Calculated properties

compound; space group; measured; theory; thermal expansion at 300 K (a) [ppm/K]; thermal expansion at 300 K (b) [ppm/K]; thermal expansion at 300 K (c) [ppm/K]
zirconium copper germanide ZrCuGe2; P4/nmm, no. 129; -; DFT-r2SCAN; 13.5; 13.5; 6.3
SrIr2P2; P3221; -; DFT-r2SCAN; 7.5; 7.5; 5.8
omega-Zr; -; "Zr (P63/mmc): linear thermal expansion coefficient 6.389 10⁻⁶/K (along c, 293 K); Zr (α, P63/mmc): linear thermal expansion coefficient 5.7 10⁻⁶/K (single crystal, in the basal plane)"; DFT-r2SCAN; 9.2; 9.2; 1.9
zirconium zinc antimonide Zr5ZnSb3; P63/mcm, no. 193; -; DFT-r2SCAN; 8.5; 8.5; 10.6
Li8TaNb7O24; R3; -; DFT-r2SCAN; 16.0; 16.0; 3.8
wurtzite BP; P63mc, no. 186; "BP (F-43m): linear thermal expansion coefficient 2.9 10⁻⁶/K (300 K); BP (zincblende, F-43m): linear thermal expansion coefficient 3.65 10⁻⁶/K"; DFT-r2SCAN; 3.1; 3.1; 3.2
manganese platinum fluoride MnPtF6; R-3, no. 148; -; r2SCAN+U; 29.0; 29.0; -3.7
epsilon-V4Ag2O11; -; -; DFT-r2SCAN; 29.0; -3.0; 36.0
wurtzite MgSe; P63mc, no. 186; -; r2SCAN+rVV10; 6.5; 6.5; 3.1
tetragonal double perovskite GaSr2SbO6; -; -; DFT-r2SCAN; 14.9; 14.9; -0.8